First-principles data

Compound  Symmetry  Theory  Unit cell volume [Å³]  Number of atoms in the cell  Volume per atom [Å³]
LuAgCd2Te4  I-42m  r²SCAN+rVV10  561.4  16  35.09